DFT results

When TiFe2Co2Au in #44 is calculated with TM (remark: doubtful; another spin order may be lower), the net moment per formula unit is 6.66 μB.
We ran r2SCAN+U+rVV10 on Mn2AsCl in P-3m1 and found that its magnetic moment is 0.00 μB per formula unit.
When Tm2Ni4ZnIn in #25 is calculated with GGA-PBEsol (remark: 4f moments left out), the magnetic moment is 0.00 μB/formula unit.
When Li2Mg(CN2)2 in #164 is calculated with HSE, the magnetic moment is 0.00 μB/formula unit.
When CuHg2GaTe4 in Pmn21 is calculated with r2SCAN+rVV10, the total magnetic moment per formula unit is 0.00 μB.
When MnFe4Al3 in P4/mmm is calculated with GGA-PBEsol (remark: doubtful: the run may have ended in a false, metastable or unconverged electronic or spin state), the magnetic moment is 1.98 μB per formula unit.
We ran r²SCAN on Ba3Ta2Nb4Si4O26 in Cm and found that its total magnetic moment is 0.00 μB per formula unit.
We ran r²SCAN on Mn3Ir5 in Cmmm and found that its total magnetic moment is 2.05 μB per formula unit.
We ran vdW-DF2 on CsCeCdSe3 in #63 (remark: in its own antiferromagnetic order) and found that its net magnetic moment is 0.00 μB per formula unit.
We ran r2SCAN+rVV10 on ScVTe2 in P-3m1 and found that its total magnetic moment is 2.50 μB/formula unit.
When FeScF6 in #225 is calculated with r²SCAN, the total spin moment per formula unit is 0.00 μB.
We ran PBE+D3 on RbOs2O6 beta-pyrochlore and found that its net moment is 0.00 μB/formula unit.
When Cu2HgSiTe4 in #111 is calculated with r2SCAN+rVV10, the magnetic moment is 0.00 μB/formula unit.
When tetragonal PtO is calculated with GGA-PBEsol, the net magnetic moment per formula unit is 0.00 μB.
We ran r2SCAN+rVV10 on InSI in #160 and found that its net moment is 0.00 μB per formula unit.
When CdAl4Sb4S in I-4 is calculated with r2SCAN+rVV10, the total spin moment is 0.00 μB/formula unit.